Simulation summary

When 3R-LiTiS₂ (space group R-3m, no. 166) is calculated with r²SCAN + spin-orbit coupling, the Ti orbital magnetic moment (spin quantization axis along c) is -0.013 μB and the Ti orbital magnetic moment (spin quantization axis along a) is -0.016 μB.

We ran r2SCAN on SrLa₂ZrO₆ (space group R3, no. 146) (remark: signs depend on the cell's orientation) and found that its electronic contribution to the Pockels coefficient r13 is -0.24 pm/V, its electronic contribution to the Pockels coefficient r11 is -0.29 pm/V, its electronic contribution to the Pockels coefficient r51 is -0.25 pm/V, its electronic contribution to the Pockels coefficient r22 is -0.01 pm/V, its electronic contribution to the Pockels coefficient r33 is 0.13 pm/V and its electronic contribution to the Pockels coefficient r41 is 0.00 pm/V.